Calculated properties

We ran DFT-r2SCAN on hexagonal PtScP (space group P-6m2) and found that its unit-cell volume (3 atoms) is 50.88 Å³.
We ran DFT-r2SCAN on orthorhombic Li5NBr2 (space group Immm) and found that its unit-cell volume (Z = 2) is 275.7 Å³.
When monoclinic InAuSTe (space group Cc) is calculated with MACE-MPA-0 (machine-learned potential), the cell volume (16 atoms) is 503.7 Å³.
We ran DFT-r2SCAN on tetragonal ZrHfMg2O6 (space group P4/mmm) and found that its unit-cell volume (10 atoms) is 134.7 Å³.
When rhombohedral yttrium orthoaluminate (space group R-3c) is calculated with DFT (LDA), the conventional cell volume (hexagonal axes, 30 atoms) is 293.9 Å³ and the volume per atom is 9.798 Å³.
When tetragonal Ga3CuAs2Te2 (space group P-4m2) is calculated with SevenNet-l3i5 (machine-learned potential), the unit cell volume (Z = 1) is 207.0 Å³.
We ran DFT-HSE06 on rhombohedral HfAl2MgO6 (space group R3) and found that its volume of the conventional unit cell (hexagonal axes, Z = 3) is 290.7 Å³.
We ran vdW-DF-C09 on orthorhombic CdZnBa4 (space group Cmmm) (remark: doubtful: it relaxed to a cell whose proportions differ from the given one's by over 8%) and found that its unit cell volume (12 atoms) is 450.5 Å³.
We ran DFT-r2SCAN on LaGaGe2 (space group P-3m1) and found that its unit cell volume (Z = 2) is 185.8 Å³.
When tetragonal Ag2BaO2 (space group I4_1/amd) is calculated with MACE-MPA-0 (machine-learned potential), the volume of the unit cell is 394.7 Å³, the number of atoms in the cell is 20 and the volume per atom is 19.74 Å³.
We ran r2SCAN+rVV10 on rhombohedral Sn3PtSiO4 (space group R3m) and found that its unit cell volume (hexagonal axes) is 412.0 Å³ and its number of atoms in the cell is 27.
We ran r2SCAN+rVV10 on cubic NiScAs (space group F-43m) and found that its unit cell volume (Z = 4) is 192.6 Å³.
We ran DFT-r2SCAN on tetragonal PdMn3 (space group P-4m2) and found that its unit cell volume is 59.16 Å³ and its number of atoms in the cell is 4.
We ran DFT-r2SCAN on orthorhombic Pd4Ba5S (space group Immm) and found that its cell volume V is 633.2 Å³ and its number of formula units Z is 2.
When cubic LuAG (space group Ia-3d) is calculated with DFT-r2SCAN, the unit cell volume is 1685 Å³ and the number of formula units Z is 8.
When rhombohedral TaHfC (space group R3m) is calculated with DFT-r2SCAN, the volume of the unit cell (hexagonal axes, 9 atoms) is 135.0 Å³.